First-principles data

Task: estimate the r2SCAN result for Mg4Rh2Bi5 in P2/m.
Answer: Rh 4d projected DOS at the Fermi level (states/eV per Rh atom) 0.46, Bi 6s projected DOS at the Fermi level (states/eV per Bi atom) 0.028 and Bi 6p projected DOS at the Fermi level (states/eV per Bi atom) 0.49

Task: estimate the r2SCAN result for Sr2Pd4Sn3Bi in P-4m2.
Answer: Sr 4d projected DOS at the Fermi level (states/eV per Sr atom) 0.41, Pd 4d projected DOS at the Fermi level (states/eV per Pd atom) 0.26, Sn 5s projected DOS at the Fermi level (states/eV per Sn atom) 0.062, Sn 5p projected DOS at the Fermi level (states/eV per Sn atom) 0.64, Bi 6s projected DOS at the Fermi level (states/eV per Bi atom) 0.070 and Bi 6p projected DOS at the Fermi level (states/eV per Bi atom) 0.36

Q: What does r2SCAN give for MgTaRu2 in P4/mmm?
A: The Ta 5d projected DOS at the Fermi level (states/eV per Ta atom) is 0.39 and the Ru 4d projected DOS at the Fermi level (states/eV per Ru atom) is 0.52.

Task: estimate the r2SCAN result for YGa2Al in P4/mmm.
Answer: Y 4d projected DOS at the Fermi level (states/eV per Y atom) 0.46, Ga 4s projected DOS at the Fermi level (states/eV per Ga atom) 0.12, Ga 4p projected DOS at the Fermi level (states/eV per Ga atom) 0.25 and Al 3p projected DOS at the Fermi level (states/eV per Al atom) 0.26

Q: What does r2SCAN+rVV10 give for Ag2ICl4 in C2/m?
A: The Ag 4d projected DOS at the Fermi level (states/eV per Ag atom) is 0.86, the I 5p projected DOS at the Fermi level (states/eV per I atom) is 0.74 and the Cl 3p projected DOS at the Fermi level (states/eV per Cl atom) is 0.61.

Q: What does r2SCAN+rVV10 give for Ba3Sc2Bi4 in C2/m?
A: The Ba 5d projected DOS at the Fermi level (states/eV per Ba atom) is 0.12, the Sc 3d projected DOS at the Fermi level (states/eV per Sc atom) is 0.55, the Bi 6s projected DOS at the Fermi level (states/eV per Bi atom) is 0.001 and the Bi 6p projected DOS at the Fermi level (states/eV per Bi atom) is 0.032.

Q: What does r2SCAN give for Y4Rh2Zn5 in P2/m?
A: The Y 4d projected DOS at the Fermi level (states/eV per Y atom) is 0.93, the Rh 4d projected DOS at the Fermi level (states/eV per Rh atom) is 0.37 and the Zn 3d projected DOS at the Fermi level (states/eV per Zn atom) is 0.010.

Task: estimate the r2SCAN result for MnGeOS in P4/nmm.
Answer: Mn 3d projected DOS at the Fermi level (states/eV per Mn atom) 0.20, Ge 4s projected DOS at the Fermi level (states/eV per Ge atom) 0.013, Ge 4p projected DOS at the Fermi level (states/eV per Ge atom) 0.99, O 2p projected DOS at the Fermi level (states/eV per O atom) 0.13 and S 3p projected DOS at the Fermi level (states/eV per S atom) 0.046

Task: estimate the r2SCAN+rVV10 result for In4AsSe3 in I4/mmm.
Answer: In 5s projected DOS at the Fermi level (states/eV per In atom) 0.27, In 5p projected DOS at the Fermi level (states/eV per In atom) 0.13, As 4s projected DOS at the Fermi level (states/eV per As atom) 0.023, As 4p projected DOS at the Fermi level (states/eV per As atom) 0.21 and Se 4p projected DOS at the Fermi level (states/eV per Se atom) 0.23

Task: estimate the r2SCAN result for PrMgPt in P-62m.
Answer: Pr 5d projected DOS at the Fermi level (states/eV per Pr atom) 1.31 and Pt 5d projected DOS at the Fermi level (states/eV per Pt atom) 0.19

Task: estimate the r2SCAN result for Sr2Pt3AgZn4 in P-4m2.
Answer: Sr 4d projected DOS at the Fermi level (states/eV per Sr atom) 0.39, Pt 5d projected DOS at the Fermi level (states/eV per Pt atom) 0.18, Ag 4d projected DOS at the Fermi level (states/eV per Ag atom) 0.043 and Zn 3d projected DOS at the Fermi level (states/eV per Zn atom) 0.008

Q: What does r2SCAN give for Sc3Rh2Ga3Ge in P-62m?
A: The Sc 3d projected DOS at the Fermi level (states/eV per Sc atom) is 0.57, the Rh 4d projected DOS at the Fermi level (states/eV per Rh atom) is 0.51, the Ga 4s projected DOS at the Fermi level (states/eV per Ga atom) is 0.062, the Ga 4p projected DOS at the Fermi level (states/eV per Ga atom) is 0.35, the Ge 4s projected DOS at the Fermi level (states/eV per Ge atom) is 0.022 and the Ge 4p projected DOS at the Fermi level (states/eV per Ge atom) is 0.12.